DFT results

- Cd₂PI [P4̄2c]: r2SCAN meta-GGA net spin moment 0.0 μ_B/atom
- CdPb₂O₂Cl₂ [C2/m]: rev-vdW-DF2 net spin moment 0.0 μ_B/atom